Computed values

We ran r²SCAN+U+rVV10 on monoclinic CrI₂·2H₂O (C2/m) and found that its I-site V_zz is -12.7 ×10²¹ V/m², its η of the EFG at I is 0.21, its I quadrupolar coupling constant C_Q (absolute value) is 212 MHz and its I NQR frequency ν_NQR (highest line) is 63.0 MHz.